Computed values

Task: estimate the r²SCAN result for ordered Mg0.75Hg0.25 (space group R32, #155).
Answer: resistivity × MFP, worst axis 18.9 ×10⁻¹⁶ Ω m²

Q: What does r²SCAN give for Sc2CuAu3 (space group P4mm, #99)?
A: The resistivity × MFP, worst axis is 26.5 ×10⁻¹⁶ Ω m².

Q: What does r²SCAN give for Fe2CoPdPt4 (space group P4mm, #99)?
A: The resistivity × MFP, worst axis is 17.6 ×10⁻¹⁶ Ω m² and the transport spin polarization is 37 %.

Task: estimate the r²SCAN result for La8CoRuIr2 (space group P2/m, #10).
Answer: resistivity × MFP, worst axis 32.6 ×10⁻¹⁶ Ω m²

Q: What does r²SCAN give for Ba6Pd2Zn (space group P-31m)?
A: The resistivity × MFP, worst axis is 71.1 ×10⁻¹⁶ Ω m² and the transport spin polarization is -14 %.

Task: estimate the r²SCAN result for VPd4Ag (space group Pmmm, #47).
Answer: resistivity × MFP, worst axis 19.5 ×10⁻¹⁶ Ω m²

Q: What does r²SCAN give for Hf3Zr3CuSb2 (space group P-62m, #189)?
A: The resistivity × MFP, worst axis is 70.3 ×10⁻¹⁶ Ω m².

Q: What does r²SCAN give for NiPt6Cu2 (space group Fmmm, #69)?
A: The resistivity × MFP, worst axis is 21.2 ×10⁻¹⁶ Ω m².

Q: What does r²SCAN give for Pd8PtAl2 (space group C2/m)?
A: The resistivity × MFP, worst axis is 19.5 ×10⁻¹⁶ Ω m².

Q: What does r2SCAN+rVV10 give for stannite Cu2HgGeTe4 (space group I-42m)?
A: The resistivity × MFP, worst axis is 767 ×10⁻¹⁶ Ω m².

Task: estimate the r²SCAN result for In5GaSn2 (space group Pbam).
Answer: resistivity × MFP, worst axis 11.8 ×10⁻¹⁶ Ω m²

Task: estimate the r²SCAN result for Y8AgGe5 (space group I-4, #82).
Answer: resistivity × MFP, worst axis 85.1 ×10⁻¹⁶ Ω m²

Task: estimate the r²SCAN result for NiSbS (space group P21/c).
Answer: resistivity × MFP, worst axis 36.9 ×10⁻¹⁶ Ω m²

Q: What does r²SCAN give for Sr2PdZn2 (space group C2/m, #12)?
A: The resistivity × MFP, worst axis is 26.8 ×10⁻¹⁶ Ω m².

Task: estimate the r²SCAN result for AuSc4TeSe2 (space group P2/m).
Answer: resistivity × MFP, worst axis 33.8 ×10⁻¹⁶ Ω m²

Task: estimate the r²SCAN result for HfSbAs (space group P4/nmm, #129).
Answer: resistivity × MFP, worst axis 47.1 ×10⁻¹⁶ Ω m²